HSE gives Sn₈AuNi₇ (No. 164) an average DOS within approximately ±0.4 eV of the Fermi level of 0.364 states/eV per atom, a shear modulus (VRH average) of 47.19 GPa, a Hill-averaged Young's modulus of 125.3 GPa, an elastic stiffness coefficient c11 of 164.8 GPa, an elastic stiffness coefficient c12 of 107.9 GPa and an elastic stiffness coefficient c13 of 85.80 GPa. r²SCAN predicts that InCd₂CuS₄ (No. 121) has a κph,a (300 K, r2SCAN BTE) of 8.00 W/m-K, a lattice thermal cond. κ_latt ∥ b (T = 300 K, r2SCAN, Boltzmann eq.) of 8.00 W/m-K, a lattice thermal conductivity along [001] at 300 K obtained by solving the BTE with r2SCAN force constants of 7.90 W/m-K, a Λ50 at 300 K (phonon BTE, r2SCAN) of 174.0 nm, an isotopically pure average lattice thermal conductivity at 300 K (r2SCAN, BTE) of 8.07 W/m-K and a four-phonon (4ph) share of scattering among the phonons responsible for heat transport at 300 K from the Peierls–Boltzmann equation in r2SCAN of 21.9 %. HSE gives Cd vacancy in CdZn4Se4S (Imm2) (remark: further charges may be stable) a charge-state transition level (2+/0) referenced to the VBM of 0.41 eV, a charge-state transition level (2+/0) under the CBM of 1.89 eV, a charge-state transition level (0/2−) referenced to the VBM of 0.79 eV and a charge-state transition level (0/2−) under the CBM of 1.51 eV. PBE0 predicts that As on Si's site next to interstitial F in α-quartz SiO2 (P3221) (remark: the host may rearrange around As_Si–F_i(-2)) has a charge-state transition level (0/2−) referenced to the VBM of 5.94 eV. r²SCAN predicts that V₂GaScO₈ (No. 2) has a hole effective mass (harmonic mean over directions) of 2.481 mₑ. r²SCAN predicts that HfLu₂O₅ (No. 63) has a minimum optical phonon frequency ω_min at the Γ point (imaginary modes negative) of 75.80 cm-1, a κl,avg (300 K) of 11.95 W/m-K and a κl,avg (300 K, no isotope scattering) of 11.96 W/m-K. PBEsol+DMFT gives Cr at the vanadium position (Cr_V) in AuVZr₂N (No. 123) (doped with 25% chromium) a largest screened d-shell local moment in the paramagnetic phase of 2.615 μ_B and a max. d-shell μ_inst of 3.123 μ_B. vdW-DF3-opt2 gives Tl4GeS3 (P21/m) an atomic volume of 29.1 A^3/atom. r²SCAN gives PdNiSi₂ (No. 26) a root mean square Fermi velocity of 7.33 10⁵ m/s, a plasma energy along the a direction of 5.05 eV, a b-axis plasma energy ħω_p of 4.35 eV and a Drude plasma frequency for E ∥ c of 5.82 eV. r²SCAN gives ordered Na₁.₅Li₀.₅PuO₃ (No. 12) a valence-band separation Ev1 − Ev2 within the VBM spin channel of 0.00 eV. GGA-PBEsol predicts that cesium diuranate (No. 12) ((001)-plane biaxial strain: +0.75%) has an atomic volume of 19.7 A^3/atom. HSE gives Hf7Ge16SiO48 (P2) a calculated band gap Eg of 5.74 eV. DD-RSH-CAM gives the H interstitial (Hᵢ) in BaSi₇P₁₀ (No. 1) a charge-state transition level (+/0) referenced to the VBM of 1.35 eV and a charge-state transition level (+/0) under the CBM of 0.03 eV. GGA-PBEsol predicts that ordered Ba₀.₅Sr₀.₅PtGe₃ (No. 38) (-1.5% uniaxial strain parallel to [001]) has an atomic volume of 20.6 A^3/atom. PBEsol+DMFT gives Ru₂CaS₅O (No. 8) a largest screened d-shell local moment in the paramagnetic phase of 0.197 μ_B, a max. d-shell μ_inst of 1.443 μ_B and a mass enhancement m*/m of 1.244. GGA-PBEsol gives HgPb₄Te₅ (No. 139) ((001)-plane biaxial strain: +2%) an atomic volume of 33.4 A^3/atom. r²SCAN+U gives Ba3CrPu2O9 (P3m1) a ⟨V_Bader⟩(Ba) of 23.0 Å^3, a ⟨V_Bader⟩(Cr) of 7.9 Å^3, a ⟨V_Bader⟩(Pu) of 14.6 Å^3 and a ⟨V_Bader⟩(O) of 13.5 Å^3. r²SCAN predicts that Ti₅Al₄MgN₁₀ (No. 156) has an atomic volume of 9.9 A^3/atom. r²SCAN+U+rVV10 gives VFrBr₃ (No. 194) a bulk/shear modulus ratio of 1.85, a longitudinal sound velocity of 2.49 km/s, a transverse wave speed cT of 1.40 km/s, a mean sound speed of 1.55 km/s, a Debye temp. of 146 K and a κL,min of 0.29 W/m-K. HSE predicts that conduction electrons in GaCdDy (No. 189) has a Seebeck coefficient at 300 K and a carrier concentration of 1e+18 cm⁻³ of -11 uV/K, a Seebeck coefficient at 300 K and a carrier concentration of 1e+19 cm⁻³ of -11 uV/K, a Seebeck coefficient at 300 K and a carrier concentration of 1e+20 cm⁻³ of -11 uV/K and a Seebeck coefficient at 300 K and a carrier concentration of 1e+21 cm⁻³ of -11 uV/K. r²SCAN gives Ru₂GdB₂ (No. 70) an enthalpy of formation of -0.59 eV per atom. r²SCAN shifted to the HSE06 gap+SOC predicts that Rb2IF (P4/nmm) has a photon energy at which the direct absorption coefficient reaches 1 μm⁻¹ of 4.97 eV, a calculated absorption onset relative to the band gap of 0.04 eV, a photon energy at which the direct absorption coefficient reaches 10 μm⁻¹ of 5.79 eV, an α at 589 nm (direct transitions only) of 0.00 per μm and an ideal solar cell efficiency for a 0.5 μm thick absorber with direct absorption only of 0.0 %. r²SCAN+rVV10 gives C₆H₄CuN₆O₄ (No. 12) a shear modulus μ of 8.8 GPa, an elastic modulus (E) of 23.3 GPa, a transverse contraction ratio of 0.32, a ρ of 1.95 g/cc, a bulk modulus −V(∂P/∂V) of 17.7 GPa and an elastic anisotropy (universal index) of 4.1. r²SCAN+SOC predicts that AuLa₂P₂O (No. 12) (remark: The undoped crystal's own electrons and holes change the coefficient by 10 μV/K or more up to 10¹⁹ per cm³ at 300 K, up to 10²⁰ at 600 K and up to 10²⁰ at 900 K, and the second set's often at heavier doping and lower temperature too. Those values, of which some even have their sign reversed, hang on the gap, and on giving electrons and holes the same relaxation time. r2SCAN usually makes a gap too narrow. HSE06 gives these bands a gap of 0.18 eV) has an intrinsic charge-carrier density (ni, 300 K) of 1.4e+19 cm⁻³, an intrinsic charge-carrier density (ni, 600 K) of 4.9e+19 cm⁻³ and an intrinsic charge-carrier density (ni, 900 K) of 1e+20 cm⁻³.